Calculations on Ba₂CN₂Cl₂ (C2/m) with r2SCAN meta-GGA yield a cell volume (14 atoms) of 348.1 Å³.
Calculations on K3Re2OBr10 (I4/mmm) with MACE-MPA-0 (machine-learned potential) yield a cell volume (Z = 2) of 1069 Å³.
Calculations on Au₂Cu (C2/m) with r2SCAN meta-GGA yield a cell volume of 188.0 Å³ and a number of atoms in the cell of 12.
Calculations on AgAuZrMg (F-43m) with GGA-PBEsol yield a cell volume of 293.3 Å³, a number of formula units Z of 4 and a volume per atom of 18.33 Å³.
Calculations on AgKBr₆ (P-1) with r2SCAN+rVV10 yield a cell volume (Z = 1) of 266.2 Å³.
With PBE+U, we obtain for RuMnNaO₄ (P4₃22) a cell volume (28 atoms) of 342.7 Å³ and a volume per atom of 12.24 Å³.
With r2SCAN meta-GGA, we obtain for Ga₅RuMg₄ (I4mm) a cell volume of 383.0 Å³, a number of atoms in the cell of 20 and a volume per atom of 19.15 Å³.
Calculations on HgMg2Te3 (P3m1) with GGA-PBEsol yield a cell volume of 202.9 Å³ and a number of formula units Z of 1.
Calculations on SnHgAg₂SSe₃ (Cm) with optB88-vdW yield a cell volume of 457.4 Å³ and a number of formula units Z of 2.
Calculations on Mn₂CaSi₂O₈ (P1) with PBE+U yield a cell volume of 168.5 Å³ and a number of atoms in the cell of 13.
Calculations on WTaGe (P-62m) with r2SCAN meta-GGA yield a cell volume of 143.6 Å³, a number of formula units Z of 3 and a volume per atom of 15.96 Å³.
With r2SCAN+U+rVV10, we obtain for SnCo₂NiO₆ (R3) a cell volume (hexagonal axes, 120 atoms) of 1177 Å³.
Calculations on Mn₂Ta (P6₃/mmc) with revTPSS yield a cell volume of 152.1 Å³ and a number of formula units Z of 4.
With HSE12, we obtain for In2N (P63mc) a cell volume (Z = 2) of 101.8 Å³.
Calculations on Rb₂In₂Te₆O₁₆ (P-1) with RPBE yield a cell volume (26 atoms) of 523.6 Å³.
With GGA-PBEsol, we obtain for Ti₂Ta₂C₃ (R3m) a cell volume (hexagonal axes, 21 atoms) of 245.8 Å³.